hexagonal Al3Y3AgCuHg (P-6) was studied in PET-MAD-S 1.6 (machine-learned potential), where its unit cell volume equals 189.6 Å³, its number of formula units Z equals 1 and its volume per atom equals 21.06 Å³. Within DFT-r2SCAN, monoclinic ScHfTi2N5 (Cm) is found to have a unit cell volume (Z = 2) of 207.9 Å³. hexagonal Rb3BaI5 (P6_3/mmc) was studied in DFT-r2SCAN, where its unit cell volume equals 1064 Å³ and its number of atoms in the cell equals 18. NbSiSe (P4/nmm) was studied in r²SCAN+rVV10, where its unit cell volume (6 atoms) equals 110.7 Å³ and its volume per atom equals 18.45 Å³. orthorhombic Hf3ZrC3N (Amm2) was studied in DFT-r2SCAN, where its unit cell volume (16 atoms) equals 197.8 Å³. Within DFT-r2SCAN, tetragonal AgCu2SnSe4 (I-42m) is found to have a unit cell volume of 382.2 Å³, a number of atoms in the cell of 16 and a volume per atom of 23.89 Å³. Within DFT-r2SCAN, monoclinic NaSbTe2 (Cc) is found to have a unit cell volume (16 atoms) of 546.6 Å³ and a volume per atom of 34.16 Å³. BaSrCu4O4 (I-4m2) was studied in DFT (LDA), where its unit cell volume equals 293.7 Å³, its number of atoms in the cell equals 20 and its volume per atom equals 14.69 Å³. Within LAK, α-Sr3(PO4)2 (R-3m) is found to have a unit cell volume (hexagonal axes, 39 atoms) of 505.8 Å³. orthorhombic AuNi5 (Cmmm) was studied in EAM (force field), where its unit cell volume equals 142.1 Å³ and its number of formula units Z equals 2. orthorhombic Ca7Ag3N2 (Cmmm) was studied in DFT-r2SCAN, where its unit cell volume (Z = 2) equals 564.0 Å³ and its volume per atom equals 23.50 Å³. orthorhombic BeSnCTe (I2_12_12_1) was studied in PET-MAD-S 1.6 (machine-learned potential), where its unit cell volume (Z = 4) equals 308.2 Å³. RbScS2 (P63/mmc) was studied in rev-vdW-DF2, where its unit cell volume (8 atoms) equals 191.3 Å³. AlB2-type YB2 was studied in DFT-HSE06, where its unit cell volume equals 36.03 Å³ and its number of formula units Z equals 1. Within DFT-r2SCAN, rhombohedral Ta2FePtSn2 (R3m) is found to have a unit cell volume (hexagonal axes) of 338.2 Å³ and a number of formula units Z of 3. Within DFT-PBEsol, trigonal In2B4P3Sb3 (P3m1) is found to have a unit cell volume (12 atoms) of 229.0 Å³.